Calculated properties

We ran DFT-r2SCAN on rhombohedral Pd₂ZnIn₄ (R3̄m) and found that its E_form is -0.36 eV/atom.
When Fr2ThF7 (C2/c) is calculated with DFT-r2SCAN, the E_form is -3.43 eV/atom.
We ran DFT-r2SCAN on trigonal In₅AlN₃As₃ (P3m1) and found that its E_form is -0.08 eV/atom.
When hexagonal Pd2Ge (P-62m) is calculated with DFT-r2SCAN, the E_form is -0.52 eV/atom.
We ran DFT-r2SCAN on Ba3ZrO5 (P4/mmm) and found that its E_form is -3.23 eV/atom.
When rhombohedral NaLuO₂ (R3̄m) is calculated with DFT-HSE06, the E_form is -2.88 eV/atom.
We ran DFT-r2SCAN on tetragonal SrCd₄O₅ (I4/m) and found that its E_form is -1.60 eV/atom.
When orthorhombic Al₆PAs₄Sb (Pmm2) is calculated with DFT (LDA) (remark: doubtful: it includes the strain energy of another functional's geometry), the E_form is -0.42 eV/atom.
When tetragonal HgCdSn₂Sb₄ (I4̄) is calculated with r2SCAN+rVV10, the E_form is -0.01 eV/atom.
When SrAgAu2Ge (Imm2) is calculated with DFT-r2SCAN, the E_form is -0.46 eV/atom.
We ran r2SCAN+rVV10 on a statistically disordered mixed crystal of AlAs₀.₇₄₅Sb₀.₂₅₅ (F4̄3m) and found that its E_form is -0.49 eV/atom.
We ran DFT-PBEsol on tetragonal Na₂BaSrP₂ (P4̄m2) and found that its E_form is -0.77 eV/atom.
We ran r2SCAN+rVV10 on rhombohedral RbTl₂InCl₆ (R3̄) and found that its E_form is -1.54 eV/atom.
When monoclinic Ba₂AgB₂S₆ (C2/m) is calculated with DFT-HSE06 (remark: doubtful: it includes the strain energy of another functional's geometry), the E_form is -1.10 eV/atom.
When monoclinic Zr₄Mn₂In₅ (P2/m) is calculated with DFT-r2SCAN, the E_form is -0.30 eV/atom.
We ran DFT-r2SCAN on LaRhSi2 (Cmcm) and found that its E_form is -0.99 eV/atom.
We ran DFT-r2SCAN on orthorhombic Ag₇Zn₂GaSn₂ (Cmmm) and found that its E_form is 0.08 eV/atom.
We ran DFT-HSE06 on tetragonal Ag₂AlBSe₄ (I4̄) and found that its E_form is -0.45 eV/atom.
When monoclinic Sr₂Ni₃Al₉ (C2/c) is calculated with DFT-r2SCAN, the E_form is -0.40 eV/atom.
We ran r2SCAN+U+rVV10 on orthorhombic PbMnSBr₂ (Pnma) and found that its E_form is -1.03 eV/atom.
When a random alloy of YV0.25Mn0.75O3 (Pnma) is calculated with r2SCAN+U, the E_form is -3.10 eV/atom.
We ran MS0 on HfGeN2O (I4mm) and found that its E_form is -1.25 eV/atom.
We ran DFT-r2SCAN on K4LiSn2N3 (P21) and found that its E_form is -0.25 eV/atom.
We ran DFT-r2SCAN on monoclinic ZnAt₂O₆ (P2₁) and found that its E_form is -0.65 eV/atom.